Simulation summary

compound & symmetry & system & theory & remark & most negative stable charge state [e] \\
\hline
zinc blende Si$_{0.5}$Ge$_{0.5}$ & - & antimony–vacancy complex (Sb$_\text{Si}$–V$_\text{Ge}$), modeled as an ordered alloy & HSE06 & Sb_Si–v_Ge(-2) can rearrange into a lower defect; Sb_Si–v_Ge can rearrange into a lower defect; shallow levels aren't counted & -2 \\
InGaZnO4 & P2/m & Zn on Ga's site next to a vacancy of In, an ordered alloy & HSE06 & Zn_Ga–v_In(-4) can rearrange into a lower defect; Zn_Ga–v_In(-4) may not be converged; Zn_Ga–v_In can rearrange into a lower defect; shallow levels aren't counted & -4 \\
wurtzite ZnO & P6$_3$mc & nitrogen–sodium complex (N$_\text{O}$–Na$_\text{Zn}$) & HSE06 & shallow levels aren't counted & -1 \\
alpha-quartz SiO2 & P3221 & S on O's site next to interstitial Na & HSE06 & shallow levels aren't counted & -1 \\